First-principles data

With HSE06 hybrid DFT, we obtain for ZrZnAl2 (P4/mmm) a volume of the conventional unit cell of 67.32 Å³ and a number of formula units Z of 1.